When Zr2NbIn [P4/mmm] is calculated with r2SCAN meta-GGA, the Zr 4d orbital occupancy per atom is 3.1, the centre of gravity of the occupied Zr 4d states with respect to the Fermi energy is -1.55 eV, the Nb 4d orbital occupancy per atom is 4.3, the centre of gravity of the occupied Nb 4d states with respect to the Fermi energy is -1.36 eV, the In 5s orbital occupancy per atom is 1.1 and the centre of gravity of the occupied In 5s states with respect to the Fermi energy is -6.31 eV.

We ran r2SCAN meta-GGA on Y2Pt3Cu [P63/mmc] (remark: metallic, and in good metals electrons carry most of the heat) and found that its ratio of bulk modulus to shear modulus is 2.43, its P-wave velocity V_P is 4.36 km s⁻¹, its shear wave velocity is 2.25 km s⁻¹, its v_m is 2.52 km s⁻¹, its θ_D is 286 K and its minimum lattice thermal conductivity is 0.72 W m⁻¹ K⁻¹.

When Cs2SnAs2 [Ibam] is calculated with r2SCAN+rVV10, the volumetric mass density is 4.52 g/cm^3, the energy relative to competing phases is -42 meV atom⁻¹ and the cohesion energy is 2.83 eV atom⁻¹.

When LiLa2AgO2S2 [P-4m2] is calculated with r2SCAN meta-GGA, the O 2p orbital occupancy per atom is 4.7, the barycentre of the filled part of the O 2p band referenced to the valence band edge E_v is -2.72 eV, the S 3p orbital occupancy per atom is 5.0 and the barycentre of the filled part of the S 3p band referenced to the valence band edge E_v is -2.27 eV.